First-principles data

perovskite NdScO₃; PBE0; energy of formation -3.7 eV/atom
monoclinic Na₂Np₂O₇ (P2₁/c); r2SCAN+U; energy above hull 5 meV/atom; density 6.63 g/cm³
Co2Si on Si(110), with segregated Cl; r2SCAN with HSE06 band edges (remark: this method failed its lab check); electron barrier 0.53 eV; hole barrier 0.59 eV
triclinic AuPuF₆ (P1̄); DFT (r2SCAN); energy of formation -2.8 eV/atom
AlMoO4 (C2/m); hybrid DFT (HSE06); calculated least direct gap 2.24 eV; calculated band gap with spin-orbit coupling 2.17 eV
tetragonal LaAuOTe (P4/nmm); r2SCAN + spin-orbit coupling; r2SCAN gap with the coupling 1.05 eV
Ca3AlP3 (Cmce), at 300 K; DFT (r2SCAN); lattice thermal conductivity within one 100 nm grain (a) 1.9 W/(m K); lattice thermal conductivity within one 100 nm grain (b) 2.0 W/(m K); lattice thermal conductivity within one 100 nm grain (c) 2.1 W/(m K)
monoclinic Pt₂Cu₃ (C2/m); DFT-PBEsol; density of states within about 0.2 eV of the Fermi level 0.566 states/eV per atom; shear modulus (Hill average) 57.17 GPa; Young's modulus (Hill average) 157.4 GPa; Drude plasma energy (mean over directions) 4.986 eV; resistivity times mean free path, ρλ (mean over directions) 11.06 10⁻¹⁶ Ω m²; Poisson's ratio (Hill average) 0.377